| Crystal | Space group | Method | Volume of the unit cell [Å³] | Number of formula units Z |
|---|---|---|---|---|
| Ga₂Ir₃Ti | No. 123 | r²SCAN | 85.14 | 1 |